First-principles data

Compound; Symmetry; Case; Method; Frequency below which phonons contribute 50% of κ_L in 100 nm grains [1/cm]; Frequency below which phonons contribute 90% of κ_L in 100 nm grains [1/cm]
Ga₂NiTeO₆; C2/c; at 600 kelvin; r2SCAN+U; 69; 201
GeSbP; Pm; at 600 kelvin; r2SCAN+rVV10; 59; 129
FeLiSi₂O₆; P2₁/c; at 600 kelvin; r2SCAN+U; 101; 707
CdI2; R-3m; at 300 K; r2SCAN+rVV10; 33; 67
ScHBrCl; P6₃mc; at 600 kelvin; r2SCAN+rVV10; 78; 163
Ti₂FeO₅; C2/c; at 600 kelvin; r2SCAN+U; 95; 370
NpKN₂; C2/m; at 300 kelvin; r2SCAN; 88; 283
Mo₂CaO₄; Pmmn; at 600 kelvin; r2SCAN+U; 83; 193
CuGeO₃; R-3; at 600 kelvin; r2SCAN; 51; 241
Zn₅SeS₄; I-4m2; at 600 kelvin; r2SCAN; 62; 131
Mo₂CuSbO₈; C2/c; at 300 kelvin; r2SCAN; 71; 517
MnTeSe₄; C2/m; at 300 kelvin; r2SCAN+rVV10; 57; 130
IrPtNiO₆; P-31c; at 600 kelvin; r2SCAN+U; 89; 191
VNa₂OF₄; C2/c; at 300 kelvin; r2SCAN+U; 49; 227
InMnLa₃S₇; P6₃; at 300 kelvin; r2SCAN; 35; 96
Ca3YRhO6; R-3c; at 300 K; r2SCAN; 92; 277
PtAgF₆; P-1; at 300 kelvin; r2SCAN; 42; 103
Y-211 (CuY₂BaO₅); -; at 600 kelvin; r2SCAN; 62; 255
NbNi₂BO₆; Pnma; at 600 kelvin; r2SCAN+U; 85; 211
NiCr₂B₂; Immm; at 600 kelvin; r2SCAN; 157; 257
ZnBa₂SbN; P2₁/m; at 600 kelvin; r2SCAN+rVV10; 45; 100
cotunnite HfO2; Pnma; at 600 K; r2SCAN; 115; 489
CuZnV2O7; C2; at 300 K; r2SCAN; 50; 267
MnLa₃S₆; Cmc2₁; at 300 kelvin; r2SCAN+rVV10; 41; 112
ZnGeAsP; R3m; at 600 kelvin; r2SCAN; 75; 122
ZnPr₂BaO₅; I4/mcm; at 600 kelvin; r2SCAN; 63; 254
alpha-LaB₃O₆; -; at 600 kelvin; r2SCAN; 167; 820
SrBaSi; Pnma; at 300 kelvin; r2SCAN; 41; 121
BiNiIn2O6; R3; at 300 K; r2SCAN+U; 56; 170
Cr₄CoZnO₈; F-43m; at 600 kelvin; r2SCAN+U; 110; 273
wadeite-type SnRb₂Si₃O₉; -; at 600 kelvin; r2SCAN; 59; 432
AgSnO(AsO4); C2/c; at 300 K; r2SCAN; 74; 284